Calculated properties

crystal, symmetry, system, method, remark, result, lab value
hexagonal PdTe, -, under 3 GPa, PBEsol, without LO-TO splitting, maximum zone-center phonon frequency (no LO-TO splitting) 197 1/cm, -
C15 ThIr2, -, -, r2SCAN, -, density ρ 18.11 g/cm3; E_coh per atom 7.59 eV/atom; electronic DOS g(EF) 1.04 per eV per atom, -
B-Nb2O5, "C2/c, monoclinic", -, PBE, -, density ρ 5.05 g/cm3; energy relative to competing phases 22 meV atom⁻¹; E_coh per atom 6.87 eV/atom, "density = 5.29 g/cm³ (B, X-ray); Nb2O5 (phase not stated): cohesive energy = 6.79 eV per atom"
tetragonal MgF2, -, under 3 GPa, PBEsol, -, lattice parameter a 4.579 Å; lattice parameter c 3.032 Å; density ρ 3.255 g/cm3; average nearest-neighbor distance 1.961 Å; smallest first-neighbour distance of magnesium 1.961 Å; maximum first-shell bond length around magnesium 1.982 Å, "MgF2 (P42/mnm) at ambient pressure: density = 3.13 g/cm³ (293 K); MgF2 (rutile, P42/mnm) at ambient pressure: a = 4.64, c = 3.06 Å"
KGeBrF2, "P21/m, monoclinic", -, r2SCAN, -, density ρ 3.11 g/cm3; energy relative to competing phases 53 meV atom⁻¹; E_coh per atom 3.70 eV/atom, -
ordered In0.5Ga0.5S(1 0 0) slab, "Pmn21, orthorhombic", t_film = 9.4 Å, r2SCAN, -, E_surf 0.6 J/m2, -
Co2Cu, "R-3m, rhombohedral", "double counting: fixed, kelvin: 600", "PBEsol+DMFT at 600 K with a fixed double counting, paramagnetic", -, theoretical paramagnetic-phase band gap from dynamical mean-field theory 0.0 eV; mass enhancement m*/m from DFT+DMFT 2.1; Sommerfeld coefficient γ per formula unit from DMFT 40.0 mJ/(mol K²); largest PM-state long-lived site magnetic moment along one axis calculated with DMFT 0.8 μB; largest instantaneous local magnetic moment along one axis from DMFT 1.61 μB, -
Li3ScF6, "C2, monoclinic", -, r2SCAN, -, volume 11 Å³/atom, -
CaPb3, Pm-3m, on the lattice of LaPb3, PBE+D3(BJ), -, lowest ω_opt(Γ) (< 0 if imaginary) 40.47 1/cm, -
ordered Sc0.5In0.5N, "R-3m, rhombohedral", -, LDA, -, θD from the mean sound velocity 609.9 K, -
BiScO3, Pnma, -, r2SCAN, -, enthalpy of formation -2.5 eV/atom, -
ordered GaTe0.5Se0.5, "R3m, rhombohedral", "2D form, 1 ML", PET-MAD-S 1.6+D3(BJ) (machine-learned potential), -, cleavage energy 0.3 J/m2, -
BiScSeTe2, -, "neutral Se-on-Te antisite (Se_Te) (next to 2 Bi and 1 Sc) in a sheet, pure-element reservoirs, 20-atom supercell", PBE, doubtful: it includes the strain energy of another functional's geometry, E_form -0.5 eV, -
Cs2Ta3TcO12, "R3m, rhombohedral", -, BEEF-vdW, -, volume 17 Å³/atom, -
Ru2RhPt, "I4/mmm, tetragonal", -, PBE, -, volume 14 Å³/atom, -
SnSi2Ge3, "P3m1, trigonal", -, PBEsol, -, bulk modulus 68 GPa, -
SbSeI, "Pnma, orthorhombic", -, optB86b-vdW, -, magnetic moment per atom 0.0 μB per atom, -
Mg3SbBi, "P3m1, trigonal", "+1.6% biaxial strain parallel to (0001), zero out-of-plane strain", PBEsol, -, strain energy 4.382 meV atom⁻¹; half-trace of the in-plane stress tensor (compression negative) 1.581 GPa, -
TiSeI, Pmmn, no spin, r²SCAN+rVV10, -, density ρ 5.35 g/cm3; E_coh per atom 4.17 eV/atom; electronic DOS g(EF) 0.565 per eV per atom, -
WMo5Pt2, P-4m2, -, PBEsol, -, enthalpy of formation -0.1 eV/atom, -
skutterudite IrAs3, -, -, HSE06, -, theoretical direct gap Eg^dir 0.80 eV, -
rock-salt MgS, "Fm-3m, cubic", -, a symmetry test for piezoelectricity, -, "maximum energy harvesting figure of merit e31,f²/ε 0.0 GPa; hydrostatic piezoelectric strain constant 0.0 pC/N; highest piezoelectric charge constant in shear 0.0 pC/N; k²_max (thickness-shear mode) 0.0 %", -
ilmenite-type MgGeO3, -, under 12 GPa, PBEsol, -, θD from the mean sound velocity 742.7 K, -
TaMo3, Cmmm, -, PBEsol, -, bulk modulus 264 GPa, -